lanthanum nickel germanide La3NiGe2 [#62] by DFT-r2SCAN (remark: the crystal is unstable) -> energy liberated on incorporation of H2 1.83 eV per molecule